compound & symmetry & method & result & lab value \\
\hline
V$_{2}$CsS$_{3}$ & Cmcm & r2SCAN+rVV10 & energy above hull 147 meV/atom; cohesive energy 4.55 eV/atom; states at Fermi level 0.18 per eV per atom; unenhanced Sommerfeld coefficient 2.64 mJ/(mol K²); density 3.55 g/cm³ & - \\
AuNi$_{2}$Mo & P4/mmm & r2SCAN meta-GGA & energy above hull 95 meV/atom; cohesive energy 4.53 eV/atom; states at Fermi level 0.63 per eV per atom; unenhanced Sommerfeld coefficient 5.88 mJ/(mol K²); density 12.67 g/cm³; formation energy with spin-orbit coupling 0.047 eV/atom & - \\
MgGa2Al2 & I4/mmm & r2SCAN meta-GGA & energy above hull 58 meV/atom; cohesive energy 2.95 eV/atom; states at Fermi level 0.27 per eV per atom; unenhanced Sommerfeld coefficient 3.20 mJ/(mol K²); density 3.89 g/cm³ & - \\
GaPt$_{6}$Mn$_{5}$ & Immm & r2SCAN meta-GGA & energy above hull 19 meV/atom; cohesive energy 5.15 eV/atom; states at Fermi level 0.28 per eV per atom; unenhanced Sommerfeld coefficient 7.9 mJ/(mol K²); density 14.23 g/cm³; formation energy with spin-orbit coupling -0.707 eV/atom & - \\
NbTi$_{4}$Ge$_{3}$ & I4/mcm & r2SCAN meta-GGA & energy above hull 40 meV/atom; cohesive energy 5.28 eV/atom; states at Fermi level 0.67 per eV per atom; unenhanced Sommerfeld coefficient 12.56 mJ/(mol K²); density 6.47 g/cm³ & - \\
LaIr2 & Fd-3m & r2SCAN meta-GGA & energy above hull 0.0 meV/atom; cohesive energy 6.84 eV/atom; states at Fermi level 0.31 per eV per atom; unenhanced Sommerfeld coefficient 2.19 mJ/(mol K²); density 15.22 g/cm³; formation energy with spin-orbit coupling -0.775 eV/atom & - \\
Al$_{4}$GaCu & I4$_{1}$/amd & r2SCAN meta-GGA & energy above hull 19 meV/atom; cohesive energy 3.60 eV/atom; states at Fermi level 0.26 per eV per atom; unenhanced Sommerfeld coefficient 3.66 mJ/(mol K²); density 3.92 g/cm³ & - \\
Ga$_{4}$Cr$_{3}$ & C2/m & r2SCAN meta-GGA & energy above hull 49 meV/atom; cohesive energy 3.19 eV/atom; states at Fermi level 0.38 per eV per atom; unenhanced Sommerfeld coefficient 6.16 mJ/(mol K²); density 6.66 g/cm³ & density = 7.01 g/cm³ (Fe3Ga4 type, monoclinic, direct density measurement) \\
PtLuAs & P6$_{3}$/mmc & r2SCAN meta-GGA & energy above hull 54 meV/atom; cohesive energy 5.56 eV/atom; states at Fermi level 0.20 per eV per atom; unenhanced Sommerfeld coefficient 1.44 mJ/(mol K²); density 12.78 g/cm³; formation energy with spin-orbit coupling -1.244 eV/atom & - \\
Ga$_{3}$ZnV$_{4}$ & Pmna & r2SCAN meta-GGA & energy above hull 72 meV/atom; cohesive energy 3.78 eV/atom; states at Fermi level 0.51 per eV per atom; unenhanced Sommerfeld coefficient 9.52 mJ/(mol K²); density 7.13 g/cm³ & - \\
Ni$_{3}$CoTi$_{4}$ & Pmma & r2SCAN meta-GGA & energy above hull 59 meV/atom; cohesive energy 5.02 eV/atom; states at Fermi level 0.92 per eV per atom; unenhanced Sommerfeld coefficient 17.28 mJ/(mol K²); density 6.61 g/cm³ & - \\
Pu$_{3}$PbRb$_{3}$Se$_{8}$ & R$\bar{3}$m & r2SCAN+rVV10 & energy above hull 32 meV/atom; cohesive energy 4.08 eV/atom; states at Fermi level 0.59 per eV per atom; unenhanced Sommerfeld coefficient 21.0 mJ/(mol K²); density 6.15 g/cm³; formation energy with spin-orbit coupling -1.516 eV/atom & - \\
Ga$_{2}$CaBa$_{2}$ & R$\bar{3}$m & r2SCAN meta-GGA & energy above hull 49 meV/atom; cohesive energy 2.74 eV/atom; states at Fermi level 0.46 per eV per atom; unenhanced Sommerfeld coefficient 5.45 mJ/(mol K²); density 4.41 g/cm³ & - \\
FeZr$_{3}$N & Cmcm & r2SCAN meta-GGA & energy above hull 47 meV/atom; cohesive energy 6.15 eV/atom; states at Fermi level 0.68 per eV per atom; unenhanced Sommerfeld coefficient 8.05 mJ/(mol K²); density 6.96 g/cm³ & - \\
MnSeI & Pmmn & r2SCAN+rVV10 & energy above hull 72 meV/atom; cohesive energy 3.22 eV/atom; states at Fermi level 0.65 per eV per atom; unenhanced Sommerfeld coefficient 4.62 mJ/(mol K²); density 5.17 g/cm³; formation energy with spin-orbit coupling -0.671 eV/atom & - \\
CuIrLa$_{4}$ & P2$_{1}$/m & r2SCAN meta-GGA & energy above hull 43 meV/atom; cohesive energy 4.82 eV/atom; states at Fermi level 1.14 per eV per atom; unenhanced Sommerfeld coefficient 16.08 mJ/(mol K²); density 7.55 g/cm³; formation energy with spin-orbit coupling -0.360 eV/atom & - \\
AgBa$_{2}$N & Cmcm & r2SCAN+rVV10 & energy above hull 46 meV/atom; cohesive energy 3.58 eV/atom; states at Fermi level 0.06 per eV per atom; unenhanced Sommerfeld coefficient 0.60 mJ/(mol K²); density 5.98 g/cm³ & - \\
Mo$_{5}$Ti$_{2}$ & R$\bar{3}$m & r2SCAN meta-GGA & energy above hull 17 meV/atom; cohesive energy 5.49 eV/atom; states at Fermi level 0.74 per eV per atom; unenhanced Sommerfeld coefficient 12.11 mJ/(mol K²); density 8.74 g/cm³ & - \\
RhCoFe$_{4}$Si$_{2}$ & P$\bar{4}$m2 & r2SCAN meta-GGA & energy above hull 38 meV/atom; cohesive energy 5.13 eV/atom; states at Fermi level 0.45 per eV per atom; unenhanced Sommerfeld coefficient 8.56 mJ/(mol K²); density 8.04 g/cm³ & - \\
Pt$_{2}$FeW & P4/mmm & r2SCAN meta-GGA & energy above hull 21 meV/atom; cohesive energy 6.28 eV/atom; states at Fermi level 0.49 per eV per atom; unenhanced Sommerfeld coefficient 4.60 mJ/(mol K²); density 17.89 g/cm³; formation energy with spin-orbit coupling -0.263 eV/atom & - \\
Ir$_{2}$V$_{2}$Y & I4/mmm & r2SCAN meta-GGA & energy above hull 89 meV/atom; cohesive energy 6.21 eV/atom; states at Fermi level 0.50 per eV per atom; unenhanced Sommerfeld coefficient 5.95 mJ/(mol K²); density 10.62 g/cm³; formation energy with spin-orbit coupling -0.668 eV/atom & - \\
Ga$_{2}$IrCa$_{2}$ & C2/c & r2SCAN meta-GGA & energy above hull 53 meV/atom; cohesive energy 4.01 eV/atom; states at Fermi level 0.62 per eV per atom; unenhanced Sommerfeld coefficient 7.25 mJ/(mol K²); density 6.32 g/cm³; formation energy with spin-orbit coupling -0.608 eV/atom & - \\
Sn3Bi & Fm-3m & r2SCAN+rVV10 & energy above hull 197 meV/atom; cohesive energy 3.04 eV/atom; states at Fermi level 0.53 per eV per atom; unenhanced Sommerfeld coefficient 4.96 mJ/(mol K²); density 8.47 g/cm³; formation energy with spin-orbit coupling 0.202 eV/atom & - \\
ScTa2(P2O7)3 & P21/c & r2SCAN meta-GGA & energy above hull 15 meV/atom; cohesive energy 5.99 eV/atom; states at Fermi level 0.13 per eV per atom; unenhanced Sommerfeld coefficient 9.3 mJ/(mol K²); density 3.74 g/cm³; formation energy with spin-orbit coupling -2.659 eV/atom & - \\